BaGa$_6$La$_2$ (P6/mmm); r2SCAN meta-GGA; mean Bader basin volume (Ba) 26.7 Å³; mean Bader basin volume (La) 25.5 Å³; mean Bader basin volume (Ga) 25.1 Å³
CuLaPdZn (R3m); r2SCAN meta-GGA; density of states within about 0.2 eV of the Fermi level 0.581 states/eV per atom; mean Fermi velocity 5.150 10⁵ m/s
InN$_4$ScY$_2$ (Pmmm), at a pressure of 2.5 GPa; r2SCAN meta-GGA; lattice constant a 3.361 Å; lattice constant b 4.718 Å; lattice constant c 6.699 Å; density 6.152 g/cm³; mean distance to the nearest neighbour 2.341 Å; shortest distance from In to its first shell of neighbours 2.359 Å
Ba$_3$S$_2$Te (P$\bar{3}$m1), with the lattice vectors of Pb$_3$S$_2$Te; r2SCAN meta-GGA; lowest optical phonon at the zone centre (negative if imaginary) 88.67 cm⁻¹